Computed values

CuNbTe2 (P21/m, No. 11) / optB86b-vdW / unit-cell volume (8 atoms): 178.2 Å³
Ni4Pd5 (I4/mmm, No. 139) / DFT (PBEsol) / conventional cell volume (Z = 2): 231.4 Å³
FeO6ScSr3 (R-3c, No. 167) / PBE+U / unit cell volume (hexagonal axes): 928.0 Å³ / number of formula units Z: 6
Ba2TmCu3O7 (Pmmm) / r2SCAN meta-GGA / cell volume V: 169.9 Å³ / number of formula units Z: 1
Li2PtSn (F-43m) / HSE06 hybrid DFT / conventional cell volume: 249.5 Å³ / number of formula units Z: 4 / volume per atom: 15.60 Å³
Ga2InSrZn (Imm2, No. 44) / PET-OMAD-S (machine-learned potential) / conventional cell volume (Z = 2): 216.2 Å³
BiCl6NaRb2 (P4/mmm, No. 123) / DFT (PBE) / unit cell volume (Z = 1): 341.2 Å³ / volume per atom: 34.12 Å³
CuNiO10Se3Te (P1, No. 1) / r2SCAN+U+rVV10 / cell volume: 214.2 Å³ / number of formula units Z: 1
Au9Cu2Mn (P4/mmm, No. 123) / DFT (PBEsol) / cell volume (Z = 1): 191.0 Å³ / volume per atom: 15.92 Å³
BiCaIO2 (Cmcm, No. 63) / DFT (PBEsol) / volume of the conventional unit cell: 420.2 Å³ / number of atoms in the cell: 20 / volume per atom: 21.01 Å³
Ga2GeS (I-42d, No. 122) / r2SCANh / unit cell volume (16 atoms): 350.9 Å³
Ba2O4Sc (I4/mmm, No. 139) / r2SCAN meta-GGA / unit-cell volume: 232.5 Å³ / number of atoms in the cell: 14